V2SnPt2Se10 (space group Cm)
functional: PBEsol+DMFT
electronic specific heat coefficient Cel/T: 70.53 mJ/(mol K²)

MoCo4Ga3 (space group #139)
functional: PBEsol+DMFT
electronic specific heat coefficient Cel/T: 51.816 mJ/(mol K²)